* Mg2CdZnO4 in I-42m: DFT (r2SCAN) largest longitudinal e 0.92 C/m², largest longitudinal d 7.4 pC/N, largest shear d 13.9 pC/N, size of hydrostatic d 0.0 pC/N, largest longitudinal g 97.6 mV m/N, largest thickness coupling k2 5.8 %